Simulation summary

Calculations on ordered AlP0.25As0.75 (Pmm2) with DFT (PBEsol) yield a cell volume per atom of 22.2 Å3/atom. With DFT-LDA, we obtain for titanium triselenide (Cmcm) a cell volume per atom of 20.5 Å3/atom.